Simulation summary

Formula & Space group & Method & Result \\
\hline
tetragonal CoNiAs & P4/nmm, #129 & r²SCAN & energy above hull 72 meV/atom; cohesive energy 4.23 eV/atom; states at Fermi level 0.25 per eV per atom; unenhanced Sommerfeld coefficient 1.77 mJ/(mol K²); density 8.76 g/cm³ \\
NbSi3C4 & R3m & PBEsol+DMFT & electronic heat capacity coefficient γ 9.152 mJ/(mol K²) \\
tetragonal Li₄Ni & I4/mmm, #139 & PBEsol+DMFT & electronic heat capacity coefficient γ 9.375 mJ/(mol K²) \\
YMnRu & Imma & r²SCAN & energy above hull 0.0 meV/atom; cohesive energy 4.84 eV/atom; states at Fermi level 0.71 per eV per atom; unenhanced Sommerfeld coefficient 4.98 mJ/(mol K²); density 7.50 g/cm³ \\